DFT results

| Crystal | Space group | Method | Result |
|---|---|---|---|
| Rh2Pd2Pt | Cmcm | r²SCAN | unscreened Drude plasma energy 5.76 eV; minimum Drude plasma frequency over polarization directions 4.74 eV; lowest plasmon excitation energy 8.26 eV; −Re(ε)/Im(ε) at a wavelength of 633 nm 1.2; absorptance averaged over the solar spectrum in the opaque limit 18 %; fraction of daylight transmitted by a 10-nm-thick film 15 % |
| Mn2TiSnO6 | R3, no. 146 | r2SCAN+U and HSE06 | maximum squared thickness-shear coupling factor 3.7 %; maximum e_31,f of a clamped film 0.78 C/m2; largest piezoelectric energy harvesting (PEH) figure of merit 3.1 GPa |